DFT results

Compound	Symmetry	Functional	Unscreened Drude plasma energy [eV]	Smallest principal Drude plasma energy ħω_p [eV]	Position of the lowest plasmon resonance [eV]	Transparency window width above the plasmon energy [eV]	Quasi-static Q_LSPR (−ε1/ε2) at 633 nm	Solar absorptance of an opaque sample [%]
Y2MgZr3N6	C2/m	r2SCAN	5.02	4.69	2.00	0.82	0.21	47
Ca3Au	P21/m	r2SCAN	3.12	2.89	3.86	0.00	1.2	30